DFT results

Within r2SCAN+rVV10, a 3R-CuCrO₂(1-102)/cubic KZnF₃(100) stack is found to have a work of separation of 1.50 J/m², a shortest distance across of 1.91 Å and an interface dipole of 0.910 eV.